{"formula": "NaAu2Sb2", "sg": "C2/m", "xc": "r²SCAN+rVV10", "energy above hull (E_hull) [meV/atom]": 30, "atomisation energy per atom [eV atom⁻¹]": 3.10, "DOS at the Fermi level [per eV per atom]": 0.21, "Sommerfeld parameter γ from the bare DOS at E_F [mJ/(mol K²)]": 2.50, "mass density [g cm⁻³]": 8.99, "formation energy with SOC [eV atom⁻¹]": -0.228}